Calculations on Sc8P3Te4Se in R-3m with r2SCAN yield a σ_abs/V for a small spherical nanoparticle in water at λ = 400–700 nm of 13 μm²/μm³ and a σ_abs/V for a small spherical nanoparticle in water at λ = 700–1350 nm of 10 μm²/μm³.

Measurements on SnB4O7 (β, Pmn21) find a density of 4.44 g/cm³ (calculated from X-ray cell). Calculations on tin tetraborate (SnB4O7) in P2/c with r2SCAN yield a ρ_calc of 2.98 g/cm^3, a ΔE vs. competing phases of 23 meV per atom and a cohesion energy of 6.34 eV per atom.

Calculations on Mg2Co2Ga3 in C2/m with PBEsol yield a volume of 15.1 A^3/atom.

With r2SCAN, we obtain for CoNi2Ga3 in P4/mmm (at 6 GPa) a calculated bandgap of 0.00 eV.

Calculations on Cu3AsSe3S in R3m with HSE06 yield a formation energy per atom of -0.23 eV per atom.

Calculations on LiMn2F6 in C2 with r2SCAN+U yield a V_zz(Li) of 0.144 ×10²¹ V/m², a quadrupole asymmetry parameter for lithium of 0.15, an absolute value of eQV_zz/h at the lithium nucleus of 0.139 MHz and a highest Li NQR frequency of 0.070 MHz.

Calculations on Zn2InPN4 in Pmn21 with r2SCAN shifted to the HSE06 gap yield an index of refraction along a at a wavelength of 589 nm of 2.31, a n_b(589 nm) of 2.26 and an index of refraction for c-polarized light (589 nm) of 2.30.

Calculations on C9H11NOS in P-1 with r2SCAN+rVV10 yield an average C Bader charge of 0.17 e, an average H Bader charge of 0.03 e, an average O Bader charge of -1.17 e, an average N Bader charge of -1.26 e and an average S Bader charge of 0.58 e.

Calculations on amorphous Al48Hf33Ti19 oxide with r2SCAN+rVV10 (remark: a learned potential made the glass; this method failed its lab check; its conductivities tend to be low) yield a harmonic Allen-Feldman heat conductivity at 300 K of 0.962 W m-1 K-1 and a thermal diffusivity coefficient at 300 K of 0.382 mm²/s.

With r2SCAN+rVV10, we obtain for CuCdSnGeSiAs5 in P1 a magnetic moment per atom of 0.00 μ_B/atom.

With HSE06, we obtain for Tl3AgPu2Se6 in C2/m a calculated lowest direct bandgap of 0.64 eV.

With r2SCAN+rVV10, we obtain for CsDyZnTe3 in Cmcm (temp. 300 K) a cutoff frequency for 50% of the phonon heat transport in 100 nm grains of 36 cm⁻¹ and a cutoff frequency for 90% of the phonon heat transport in 100 nm grains of 87 cm⁻¹.

Calculations on electrons in the conduction band of NbBO4 in I41/amd with r2SCAN+SOC yield a Seebeck coefficient (1e+18 cm⁻³ doping, 900 K) of -852 uV/K, a Seebeck coefficient (1e+19 cm⁻³ doping, 900 K) of -653 uV/K, a Seebeck coefficient (1e+20 cm⁻³ doping, 900 K) of -455 uV/K and a Seebeck coefficient (1e+21 cm⁻³ doping, 900 K) of -256 uV/K.

With r2SCAN+rVV10, we obtain for monolayer MoS2 on Rh(111) a work of adhesion W_adh for rigid separation of 1.53 J m-2, a monolayer–substrate separation of 2.22 angstrom, a work function Φ of the contact of 5.27 eV and a vacuum level with the sheet relative to that without it of -0.238 eV.

Experiment gives SrC2 (tetragonal, I4/mmm) a formation enthalpy of -84.5 kJ/mol (298 K). With r2SCAN, we obtain for SrC2 in Cmce a formation energy per atom of -0.14 eV per atom.

Calculations on YPtCuAl2 in I4mm with r2SCAN (remark: metallic, and in good metals electrons carry most of the heat) yield a Pugh ratio (K/G) of 3.55, a compressional wave velocity of 4.63 km s⁻¹, a speed of sound (transverse waves) of 2.10 km s⁻¹, an average sound speed v_avg of 2.36 km s⁻¹, a Debye temperature of 270 K and a minimum lattice thermal conductivity κ_min of 0.72 W m-1 K-1.

Calculations on Pb4Sn3S7 in Imm2 (-4.5% uniaxial strain along [100], other dimensions held) with PBEsol yield an elastic strain energy of 17.31 meV per atom and a uniaxial stress (tension positive) of -5.154 GPa.

Calculations on Cu3AsSe4 in P-43m with r2SCAN yield an average atomic basin volume of copper from Bader analysis of 14.8 Å3, an average atomic basin volume of arsenic from Bader analysis of 20.4 Å3 and an average atomic basin volume of selenium from Bader analysis of 26.7 Å3.

Calculations on interstitial zirconium (Zr_i) diffusion in gallium arsenide (GaAs) (zinc-blende, singly positive, unpaired electrons: 3) with r2SCAN (remark: If the spin changes on the way, to 1 unpaired electrons, the barrier in r2SCAN could be as low as 1.26 eV) yield a 3D migration barrier of 2.08 eV.

With r2SCAN, we obtain for HfPdPtIn in F-43m an electronic DOS at the Fermi energy of 0.49 per eV per atom.

With rVV10, we obtain for Sn2TaSe4Te2 in C2/m ((001) plane strained biaxially by +0.5%) a maximum distance from Se to its first-shell neighbors of 2.867 angstrom and an ε_zz (z normal to the (001) plane) of -0.562 %.

With r2SCAN+U, we obtain for the (011) surface of Co2(TeO3)F2 in Pnma (ending in O over Te, from the bulk band edges) a surface ionization energy of 6.11 eV.

Calculations on FePdPt2 in P4/mmm (under uniaxial strain of -1.5% in the [110] direction) with N12 yield a lowest Γ-point phonon frequency excluding acoustic modes (imaginary reported as negative) of 87.03 cm⁻¹.

Calculations on Cd4MgZnSe5Te in Cm with BLYP+D3(BJ) yield a directionally averaged hole effective mass (harmonic mean) of 0.274 m0 and a ΔE_mix vs. Cm Cd4Zn2Se5Te and Cm Cd4Mg2Se5Te of 8.330 meV per atom.